{"formula": "α-trilithium hexafluoroaluminate", "xc": "r2SCAN", "single-crystal elastic constant C44 [GPa]": 45.0, "single-crystal elastic constant C55 [GPa]": 30.8, "single-crystal elastic constant C66 [GPa]": 36.7}
{"formula": "Ba8AgN2", "sg": "C2/m", "xc": "r2SCAN+rVV10", "single-crystal elastic constant C44 [GPa]": 4.7, "single-crystal elastic constant C55 [GPa]": 4.7, "single-crystal elastic constant C66 [GPa]": 4.6, "single-crystal elastic constant C15 [GPa]": 0.7, "single-crystal elastic constant C25 [GPa]": 0.8, "single-crystal elastic constant C35 [GPa]": 2.0}
{"formula": "Y4BiSb3", "sg": "Pm-3m", "xc": "r2SCAN+rVV10", "single-crystal elastic constant C11 [GPa]": 157, "single-crystal elastic constant C12 [GPa]": 18.4, "single-crystal elastic constant C44 [GPa]": 27.5}
{"formula": "trigonal BaSr2Te3", "sg": "P-3m1, trigonal", "xc": "r2SCAN+rVV10", "single-crystal elastic constant C11 [GPa]": 61.7, "single-crystal elastic constant C12 [GPa]": 17.9, "single-crystal elastic constant C13 [GPa]": 25.5, "single-crystal elastic constant C33 [GPa]": 55.0, "single-crystal elastic constant C44 [GPa]": 29.9, "single-crystal elastic constant C14 [GPa]": 10.8}